{"compound": "Co2NbGa", "space_group": "Fm-3m", "system": "(110) surface, ending in Co2NbGa over Co2NbGa", "method": "DFT (r2SCAN)", "E_surf [J m⁻²]": 2.48}
{"compound": "N₂Ti₂WZr(0 1 0) slab", "space_group": "No. 38", "system": "13.8 Å thick film", "method": "DFT (r2SCAN)", "E_surf [J m⁻²]": 1.96}
{"compound": "Br₂GeI₂(1 0 1̄) slab", "space_group": "No. 15", "method": "r2SCAN+rVV10", "E_surf [J m⁻²]": 0.11}
{"compound": "Al₅Ti(0 2 1) slab", "space_group": "No. 65", "method": "DFT (r2SCAN)", "E_surf [J m⁻²]": 1.26}
{"compound": "PScV(1 0 1) slab", "space_group": "No. 62", "method": "DFT (r2SCAN)", "E_surf [J m⁻²]": 1.72}
{"compound": "GeO₈Ti₃(0 1 1) slab", "space_group": "No. 21", "method": "DFT (r2SCAN)", "E_surf [J m⁻²]": 0.99}
{"compound": "LuPb3", "space_group": "Pm-3m", "system": "(111) surface", "method": "DFT (r2SCAN)", "E_surf [J m⁻²]": 0.38}
{"compound": "As₄Ba₃Li₄(0 1 3) slab", "space_group": "No. 71", "method": "r2SCAN+rVV10", "E_surf [J m⁻²]": 0.78}
{"compound": "S₂SeY₂(0 1 0) slab", "space_group": "No. 71", "method": "r2SCAN+rVV10", "E_surf [J m⁻²]": 0.60}
{"compound": "Al₄Au₄Sr₃(1 1 1) slab", "space_group": "No. 217", "method": "DFT (r2SCAN)", "E_surf [J m⁻²]": 0.88}
{"compound": "Na₂PRb(1 1 1) slab", "space_group": "No. 225", "method": "DFT (r2SCAN)", "E_surf [J m⁻²]": 0.27}
{"compound": "CaCuO₂(0 0 1) slab", "space_group": "No. 65", "system": "a half layer of Ca termination above CuO₂", "method": "DFT (r2SCAN)", "remark": "The ionisation energy lies outside the usual range, so it may be wrong", "E_surf [J m⁻²]": 1.05}
{"compound": "InTaN2", "space_group": "I-42d", "system": "(100) surface", "method": "r2SCAN+rVV10", "E_surf [J m⁻²]": 1.03}
{"compound": "Mo₂O₆V(0 0 1) slab", "space_group": "No. 136", "system": "8.3 Å thick film", "method": "SevenNet-l3i5 (machine-learned potential)", "E_surf [J m⁻²]": 1.59}
{"compound": "As₂HfMg(112̄0) slab", "space_group": "No. 166", "system": "9.5 Å thick film", "method": "r2SCAN+D3(BJ)", "E_surf [J m⁻²]": 1.47}
{"compound": "PrRbTe₄(0 0 1) slab", "space_group": "No. 125", "method": "DFT (r2SCAN)", "remark": "may be polar", "E_surf [J m⁻²]": 0.55}
{"compound": "S₂TeZn₃(3 3 1̄) slab", "space_group": "No. 9", "method": "DFT (r2SCAN)", "E_surf [J m⁻²]": 0.42}
{"compound": "BrCaS₂Sb(1 0 1) slab", "space_group": "No. 12", "method": "r2SCAN+rVV10", "E_surf [J m⁻²]": 0.31}
{"compound": "BaPtO3", "space_group": "P63/mmc", "system": "(10-10) surface", "method": "DFT (r2SCAN)", "remark": "perhaps lowered by a distortion", "E_surf [J m⁻²]": 0.96}
{"compound": "O₆PoTi₂(1 0 1) slab", "space_group": "No. 62", "method": "DFT (r2SCAN)", "E_surf [J m⁻²]": 0.85}
{"compound": "AlO₆ScTe(2 1 0) slab", "space_group": "No. 102", "method": "DFT (r2SCAN)", "remark": "may be polar", "E_surf [J m⁻²]": 1.60}
{"compound": "Na₂Se₂(101̄0) slab", "space_group": "No. 194", "method": "r2SCAN+rVV10", "E_surf [J m⁻²]": 0.39}
{"compound": "CuTa(0 0 1) slab", "space_group": "No. 129", "system": "15.1 Å thick film", "method": "HSE03", "remark": "doubtful: it includes the strain energy of another functional's geometry", "E_surf [J m⁻²]": 3.48}
{"compound": "PtScSi(0 0 1) slab", "space_group": "No. 62", "system": "Sc termination above PtSi", "method": "DFT (r2SCAN)", "E_surf [J m⁻²]": 2.08}
{"compound": "Al₃Er₅Ge₄Ni₃(0 1 1) slab", "space_group": "No. 59", "system": "nonmagnetic calculation", "method": "DFT (r2SCAN)", "E_surf [J m⁻²]": 1.48}
{"compound": "MnBiS2Br", "space_group": "C2/m", "system": "(100) surface, 12.5 Å film", "method": "r2SCAN+rVV10", "remark": "not the ground state; doubtful: it includes the strain energy of another functional's geometry", "E_surf [J m⁻²]": 0.53}
{"compound": "LaO₄Sb(0 0 1) slab", "space_group": "No. 88", "system": "11.6 Å thick film", "method": "hybrid DFT (HSE06)", "E_surf [J m⁻²]": 0.77}
{"compound": "D8m Si₃W₅(1 0 1) slab", "method": "DFT (r2SCAN)", "E_surf [J m⁻²]": 2.32}
{"compound": "Ag₂HgI₂S(1 1 0) slab", "space_group": "No. 36", "method": "r2SCAN+rVV10", "E_surf [J m⁻²]": 0.23}
{"compound": "Rh₃W(1 0 0) slab", "space_group": "No. 59", "system": "10.8 Å thick film", "method": "DFT (PBEsol)", "E_surf [J m⁻²]": 2.81}
{"compound": "GaNbZr(1 0 0) slab", "space_group": "No. 139", "system": "9.6 Å thick film", "method": "DFT (r2SCAN)", "E_surf [J m⁻²]": 2.26}
{"compound": "CoPt₂W(1 0 0) slab", "space_group": "No. 139", "system": "7.5 Å thick film", "method": "BEEF-vdW", "remark": "doubtful: it includes the strain energy of another functional's geometry", "E_surf [J m⁻²]": 2.44}